La$_2$YScS$_4$ (lanthanum yttrium scandium sulfide) in #10 by r²SCAN → energy above hull (E$_{hull}$) 31 meV/atom, cohesive energy 5.76 eV per atom, N(E$_F$) 0.46 per eV per atom, bare linear specific-heat coefficient γ$_b$ 8.72 mJ/(mol K²), D$_{calc}$ 5.02 g/cm³